Computed values

Formula & Symmetry & Theory & Result \\
\hline
La$_2$Co$_2$B$_3$C & P1 & MACE-MPA-0 (machine-learned potential) & volume of the unit cell 114.6 Å³; number of formula units Z 1; volume per atom 14.32 Å³ \\
Pt$_2$NiSi$_6$ & P$\bar{3}$m1 & LDA & volume of the conventional unit cell 133.9 Å³; number of formula units Z 1 \\
HfZr$_4$C$_5$ & I4/mmm & r2SCAN & unit cell volume 259.2 Å³; number of atoms in the cell 20; volume per atom 12.96 Å³ \\
InS & C2/m & LDA & cell volume (8 atoms) 177.3 Å³ \\
WSSe & P3m1 & PBE+D3(BJ) & unit-cell volume 223.0 Å³; number of formula units Z 4 \\
C$_{10}$H$_9$NO$_2$ & P2$_1$ & rVV10 & unit cell volume 413.8 Å³; number of atoms in the cell 44; volume per atom 9.405 Å³ \\
Sc$_3$AlO$_6$ & R$\bar{3}$ & r2SCANh & unit cell volume (hexagonal axes, 60 atoms) 655.2 Å³ \\
Li$_2$ZrO$_3$ & Cmmm & MACE-MPA-0 (machine-learned potential) & unit cell volume (Z = 2) 134.6 Å³; volume per atom 11.22 Å³ \\
NiRh$_2$ & Immm & r2SCAN & cell volume V 77.04 Å³; number of atoms in the cell 6 \\
NaY$_2$ScS$_4$ & C2/m & PBE & cell volume (Z = 2) 328.6 Å³ \\
KBrF$_2$ & R$\bar{3}$m & r2SCAN & conventional cell volume (hexagonal axes) 285.2 Å³; number of formula units Z 3 \\
PdNi9Al2 & P4/mmm & PBE & cell volume 137.8 Å³; number of formula units Z 1 \\
BaSrAu$_4$ & C2/m & PBEsol & cell volume 309.7 Å³; number of atoms in the cell 12; volume per atom 25.81 Å³ \\
FePt$_4$PdSb & P4/mmm & PBEsol & unit-cell volume 113.9 Å³; number of atoms in the cell 7 \\
CaMgPO$_4$F & C2/c & r2SCAN & volume of the unit cell (Z = 4) 363.8 Å³ \\
BaSrMg$_2$ & P4/mmm & PBEsol & cell volume 148.5 Å³; number of formula units Z 1; volume per atom 37.14 Å³ \\